Computed values

FePtNi2Si5 (space group Imm2, no. 44) was studied in SevenNet-l3i5 (machine-learned potential), where its conventional cell volume equals 245.8 Å³ and its number of atoms in the cell equals 18.
Within PBEsol, Fe5NiC2 (space group C2) is found to have a conventional cell volume of 152.8 Å³ and a number of atoms in the cell of 16.
Within r2SCAN, Ag2ZnSiS4 (space group I-4) is found to have a conventional cell volume of 332.9 Å³, a number of atoms in the cell of 16 and a volume per atom of 20.81 Å³.
K2BrI (space group P4/mmm, no. 123) was studied in LDA, where its conventional cell volume equals 123.9 Å³ and its number of formula units Z equals 1.
Within r2SCAN, Na2AgBr3 (space group I4/mmm, no. 139) is found to have a conventional cell volume of 305.3 Å³ and a number of atoms in the cell of 12.
Within SOGGA11-X, antiperovskite Sr3SnO (space group Pm-3m) is found to have a conventional cell volume of 137.3 Å³ and a number of atoms in the cell of 5.
Zr2PdAuGa4 (space group Amm2) was studied in MACE-MPA-0 (machine-learned potential), where its conventional cell volume (Z = 2) equals 279.8 Å³ and its volume per atom equals 17.49 Å³.
Within vdW-DF-C09, antiperovskite Ca3SnN is found to have a conventional cell volume of 113.6 Å³ and a number of atoms in the cell of 5.
Within PET-OMat-S (machine-learned potential), HfTi (space group C2/m) is found to have a conventional cell volume of 159.9 Å³ and a number of formula units Z of 4.
Within PET-OMAD-S (machine-learned potential), wurtzite InP (space group P63mc, no. 186) is found to have a conventional cell volume of 101.7 Å³, a number of atoms in the cell of 4 and a volume per atom of 25.42 Å³.
SrCu2O2 (space group I41/amd) was studied in LDA+U, where its conventional cell volume equals 272.3 Å³ and its number of atoms in the cell equals 20.
Within r2SCAN, SrCaU2O8 (space group P2/m, no. 10) is found to have a conventional cell volume of 476.3 Å³ and a number of formula units Z of 3.
Within MACE-MPA-0 (a learned potential that was trained on PBE), at its own relaxed structure and not DFT's, YSi2 (space group P6/mmm) is found to have a conventional cell volume (3 atoms) of 57.96 Å³.
Within r2SCAN, ZrMnSi (space group Pnma, no. 62) is found to have a conventional cell volume (Z = 4) of 195.1 Å³ and a volume per atom of 16.26 Å³.
Ag3VO4 (space group I-42m) was studied in r2SCAN, where its conventional cell volume (Z = 2) equals 242.7 Å³.
Within AM05, hexagonal close-packed Sn is found to have a conventional cell volume (2 atoms) of 53.80 Å³.
Within PBE, MgAgAs-type ScAuSn is found to have a conventional cell volume of 276.1 Å³ and a number of atoms in the cell of 12.
Within r2SCAN, Ta3In2Te6 (space group R32, no. 155) is found to have a conventional cell volume (hexagonal axes) of 954.1 Å³, a number of formula units Z of 3 and a volume per atom of 28.91 Å³.
Within PBEsol+D3, Si2GeO6 (space group C222) is found to have a conventional cell volume of 260.8 Å³, a number of atoms in the cell of 18 and a volume per atom of 14.49 Å³.
Within r2SCAN+rVV10, Fr4TiSe4 (space group I-42m, no. 121) is found to have a conventional cell volume (Z = 2) of 760.5 Å³.
TaAlB4 (space group P6/mmm, no. 191) was studied in r2SCAN, where its conventional cell volume (6 atoms) equals 52.86 Å³ and its volume per atom equals 8.810 Å³.
Within PBEsol, Ba2CoO3 (space group Immm, no. 71) is found to have a conventional cell volume (Z = 2) of 193.3 Å³.
Fe5OsAl2 (space group Immm) was studied in r2SCAN, where its conventional cell volume (Z = 2) equals 199.0 Å³.
Ti4BN3 (space group R-3m, no. 166) was studied in GFN1-xTB (tight binding), where its conventional cell volume (hexagonal axes) equals 231.4 Å³ and its number of formula units Z equals 3.